Calculated properties

MoPd2 in R-3m
functional: r2SCAN meta-GGA
unit-cell volume (hexagonal axes): 136.0 Å³
number of atoms in the cell: 9

Hf2Ti3Ge4 in P21/c
functional: r2SCAN meta-GGA
unit-cell volume (18 atoms): 301.9 Å³
volume per atom: 16.77 Å³

CaLaY₂Te₄ in P2/m, #10
functional: rev-vdW-DF2
unit-cell volume (8 atoms): 248.1 Å³

thallium indium disulfide-III in P6₃/mmc, #194
functional: DFT (PBEsol)
unit-cell volume (Z = 2): 186.6 Å³
volume per atom: 23.32 Å³

LaFe2BiO6 in R32
functional: PET-OMat-S (machine-learned potential)
unit-cell volume (hexagonal axes): 372.8 Å³
number of formula units Z: 3

W2B in I4/mcm
functional: DFT (PBEsol)
unit-cell volume (12 atoms): 145.6 Å³
volume per atom: 12.13 Å³

Y₅In₂O in Pnma, #62
functional: r2SCAN meta-GGA
unit-cell volume (Z = 4): 815.0 Å³

RbTaN₂ in R3̄m, #166
functional: DFT (PBE)
unit-cell volume (hexagonal axes, Z = 3): 177.5 Å³

FeCo₅ in P3̄m1, #164
functional: PET-OMat-S (machine-learned potential)
unit-cell volume: 66.84 Å³
number of formula units Z: 1

Cs₂Li₂ZrTe₄ in C2/m, #12
functional: DFT (PBEsol)
unit-cell volume (Z = 2): 579.4 Å³
volume per atom: 32.19 Å³

Na₄IF₃ in Pm3̄m, #221
functional: DFT-LDA
unit-cell volume: 147.7 Å³
number of atoms in the cell: 8

RbAlSbH in R3m, #160
functional: DFT (PBEsol)
unit-cell volume (hexagonal axes, 12 atoms): 322.2 Å³